CaPd2As2 in No. 139; r2SCAN; total spin moment 0.00 μB per formula unit